{"compound": "NiTc2O8", "space_group": "P-3", "method": "DFT (r2SCAN)", "remark": "the magnetic order is undecided", "total magnetic moment per formula unit [μB]": 2.00}
{"compound": "tetragonal GdFe2Si2", "space_group": "I4/mmm", "method": "r²SCAN+rVV10", "total magnetic moment per formula unit [μB]": 12.07}
{"compound": "rhombohedral RbLuO2", "space_group": "R-3m", "method": "r²SCAN+rVV10", "total magnetic moment per formula unit [μB]": 0.00}
{"compound": "orthorhombic Ti2Zn2Sn", "space_group": "Cmmm", "method": "DFT (r2SCAN)", "total magnetic moment per formula unit [μB]": 0.00}
{"compound": "trigonal Y2Mg4C3Se", "space_group": "P-3m1", "method": "DFT (r2SCAN)", "total magnetic moment per formula unit [μB]": 0.00}
{"compound": "trigonal Zn3P2F2", "space_group": "P-3m1", "method": "DFT (r2SCAN)", "total magnetic moment per formula unit [μB]": 0.00}
{"compound": "trigonal Y2GeIBr", "space_group": "P3m1", "method": "r²SCAN+rVV10", "total magnetic moment per formula unit [μB]": 0.00}
{"compound": "RbCuMnTe2", "space_group": "I-4m2", "method": "HSE12", "remark": "other calculations of this phase find no net moment", "total magnetic moment per formula unit [μB]": 5.0}
{"compound": "tetragonal CrNi3Tl2Se4", "space_group": "P-4m2", "method": "DFT (r2SCAN)", "remark": "doubtful; another spin order may be lower", "total magnetic moment per formula unit [μB]": 3.85}
{"compound": "monoclinic Cs2RbBi2Ta3O12", "space_group": "P2_1/m", "method": "r²SCAN+rVV10", "total magnetic moment per formula unit [μB]": 0.00}
{"compound": "orthorhombic V2Ir5Mn", "space_group": "Amm2", "method": "BEEF-vdW", "remark": "another spin order may be lower", "total magnetic moment per formula unit [μB]": 1.85}
{"compound": "hexagonal LaVSe4", "space_group": "P-6m2", "method": "r²SCAN+rVV10", "remark": "another spin order may be lower", "total magnetic moment per formula unit [μB]": 2.04}
{"compound": "monoclinic Ba3Bi2NbO9", "space_group": "C2/m", "method": "r²SCAN+rVV10", "total magnetic moment per formula unit [μB]": 0.00}
{"compound": "orthorhombic BiW3O9", "space_group": "Cmcm", "method": "DFT (r2SCAN)", "total magnetic moment per formula unit [μB]": 0.00}
{"compound": "triclinic SrAg2NpBr8", "space_group": "P-1", "method": "r²SCAN+U", "total magnetic moment per formula unit [μB]": 0.00}
{"compound": "tetragonal Tl4BeAl4Si2S13", "space_group": "I-4c2", "method": "DFT (r2SCAN)", "total magnetic moment per formula unit [μB]": 0.00}
{"compound": "RbInNpCl6", "space_group": "P42nm", "method": "r²SCAN+U", "total magnetic moment per formula unit [μB]": 3.00}
{"compound": "monoclinic K3CeAs2S8", "space_group": "P2_1/c", "method": "HSEsol", "remark": "another spin order may be lower", "total magnetic moment per formula unit [μB]": 1.00}
{"compound": "tetragonal CsRbNa2O2", "space_group": "P4mm", "method": "DFT (r2SCAN)", "total magnetic moment per formula unit [μB]": 0.00}
{"compound": "triclinic CaMnBr5Cl", "space_group": "P1", "method": "rVV10", "remark": "another spin order may be lower", "total magnetic moment per formula unit [μB]": 3.00}
{"compound": "CuZnIrO4", "space_group": "Imma", "method": "DFT (r2SCAN)", "total magnetic moment per formula unit [μB]": 0.00}
{"compound": "Mg2Al7", "space_group": "P-31m", "method": "DFT (PBEsol)", "total magnetic moment per formula unit [μB]": 0.00}
{"compound": "tetragonal MgInGaTe4", "space_group": "I-4", "method": "DFT (r2SCAN)", "total magnetic moment per formula unit [μB]": 0.00}
{"compound": "LaSi3N5", "space_group": "P212121", "method": "DFT (r2SCAN)", "total magnetic moment per formula unit [μB]": 0.00}
{"compound": "tetragonal Ca(SCN)2", "space_group": "P-42_1m", "method": "DFT (r2SCAN)", "total magnetic moment per formula unit [μB]": 0.00}
{"compound": "tetragonal V4SiSb2", "space_group": "I4/mcm", "method": "DFT (r2SCAN)", "total magnetic moment per formula unit [μB]": 0.00}
{"compound": "tetragonal KTlO2", "space_group": "I-42d", "method": "DFT (r2SCAN)", "total magnetic moment per formula unit [μB]": 0.00}
{"compound": "orthorhombic Rb2GeO3", "space_group": "Cmc2_1", "method": "DFT (r2SCAN)", "total magnetic moment per formula unit [μB]": 0.00}
{"compound": "orthorhombic ScAsO4", "space_group": "Cmmm", "method": "DFT (PBE)", "total magnetic moment per formula unit [μB]": 0.00}
{"compound": "monoclinic Ba3O(CO4)", "space_group": "C2/c", "method": "DFT (r2SCAN)", "total magnetic moment per formula unit [μB]": 0.00}
{"compound": "Ruddlesden-Popper Ba2ZrO4", "space_group": "I4/mmm", "method": "DFT (PBE)", "total magnetic moment per formula unit [μB]": 0.00}
{"compound": "Ba2HfO4", "space_group": "Pnma", "method": "DFT (r2SCAN)", "total magnetic moment per formula unit [μB]": 0.00}